WC predicts that Al6Si5 (R-3c) (-1.6% biaxial strain in the (0001) plane) has an energy relative to the unstrained cell of 4.902 meV/atom and a mean in-plane stress, positive in tension of -2.591 GPa.